First-principles data

V5Ru4Pt (P4/mmm, tetragonal) | BEEF-vdW | reflectance at 589 nm: 61.70 % | 589 nm refractive index: 4.651 | absorption index k at 589 nm: 4.079 | 193 nm refractive index: 0.860 | absorption index k at 193 nm: 2.548
Y4LuP5 (I4/m, tetragonal), (001)-plane biaxial strain: +3%, cell clamped out of plane | DFT-r2SCAN | reflectance at 589 nm: 36.76 % | 589 nm refractive index: 3.424 | absorption index k at 589 nm: 1.444 | 193 nm refractive index: 1.806 | absorption index k at 193 nm: 2.179
YLu2Au3 (P4/mmm, tetragonal) | LAK | reflectance at 589 nm: 53.77 % | 589 nm refractive index: 1.308 | 193 nm refractive index: 1.872 | absorption index k at 193 nm: 1.923
InB3NP3 (Pm), at 3 GPa | SOGGA | reflectance at 589 nm: 39.82 % | 193 nm refractive index: 1.560 | absorption index k at 193 nm: 2.336